Computed values

Pd (Fm-3m) was studied in SevenNet-0 (machine-learned potential), where its conventional cell volume (4 atoms) equals 61.88 Å³.